HSE06 hybrid DFT run on Ga3AlSb4 [P-43m], (210) surface, ending in half a plane of Ga over half a plane of Sb, Ga (out of GaAl) and 2 Sb, from the bulk band edges finished: E_vac − E_VBM = 4.59 eV
revPBE run on Mg₇Si₄O₁₄(OH)₂ [C2] (remark: in the model cell's axes, which needn't be the real crystal's) finished: elastic modulus C11 = 214 GPa, elastic modulus C12 = 52.2 GPa, elastic modulus C13 = 71.1 GPa, elastic modulus C33 = 242 GPa, elastic modulus C44 = 73.9 GPa, elastic modulus C66 = 69.9 GPa